{"compound": "Bi₅La₃O₈I₈", "space_group": "Cmm2", "method": "r²SCAN+rVV10", "total magnetic moment [μB/formula unit]": 0.00}
{"compound": "Np2Ni2In", "space_group": "P4/mbm", "method": "PBEsol+SOC", "remark": "not the ground state", "net moment [μB/formula unit]": 6.10}